Calculated properties

wurtzite Si<sub>0.5</sub>Ge<sub>0.5</sub>; MACE-MPA-0 (machine-learned potential); cell volume (4 atoms): 87.48 Å³; volume per atom: 21.87 Å³
cobalt diphosphide (space group P2<sub>1</sub>/c, monoclinic); r²SCAN; unit cell volume (Z = 4): 155.2 Å³
Tm-Ni-Pd-Sn compound Tm<sub>2</sub>NiPd<sub>3</sub>Sn<sub>2</sub> (space group Pn-3m, cubic); r²SCAN; unit cell volume (Z = 2): 289.3 Å³
Ni-Cu-In compound Ni<sub>2</sub>Cu<sub>2</sub>In<sub>3</sub> (space group Fmm2, orthorhombic); r²SCAN; unit cell volume (Z = 4): 421.5 Å³; volume per atom: 15.05 Å³
Sr2LaY2Se4I2 (space group P-3m1); r²SCAN+rVV10; cell volume V (Z = 1): 333.0 Å³
Lu-Mg-Cu compound LuMgCu<sub>4</sub> (space group F-43m, cubic); r²SCAN; volume of the unit cell: 356.6 Å³; number of atoms in the cell: 24
Ag1 Au1 B4 C4 (space group P2/m, monoclinic); PET-MAD-S 1.6 (machine-learned potential); cell volume (10 atoms): 115.2 Å³; volume per atom: 11.52 Å³
Co-Fe-Pt compound Co<sub>4</sub>FePt<sub>3</sub> (space group I4/mmm, tetragonal); PET-OMat-S (machine-learned potential); cell volume (Z = 2): 207.6 Å³